{"compound": "AlB2-type UB2", "method": "r2SCAN meta-GGA", "unit cell volume [Å³]": 33.42, "number of atoms in the cell": 3}
{"compound": "C8H6BrNS2", "space_group": "P21", "method": "r2SCAN+rVV10", "unit-cell volume [Å³]": 435.6, "number of atoms in the cell": 36}
{"compound": "Sc4CB", "space_group": "P2/m", "method": "DFT (PBEsol)", "cell volume [Å³]": 110.8, "number of atoms in the cell": 6, "volume per atom [Å³]": 18.46}
{"compound": "Sr8CoIrAu2", "space_group": "I4/mmm", "method": "DFT (PBEsol)", "cell volume [Å³]": 787.7, "number of atoms in the cell": 24}